[optPBE-vdW] NbCo3NiAg (Cm), Cm order with 42% unlike pairs (remark: doubtful: it includes the strain energy of another functional's geometry): energy relative to the R3m order = 2.130 meV/atom
[DFT-PBEsol] AgInSe2 (silver indium selenide) (P1): energy relative to the R3m order = -22.97 meV/atom